First-principles data

At the HISS level, RuRh2Ga3 in P4/mmm shows a computed energy band gap of 0.00 eV.

According to rVV10, ordered NbOI0.5Br1.5 in P1 (+2% uniaxial strain along [010]) has an atomic volume of 24.5 A^3/atom.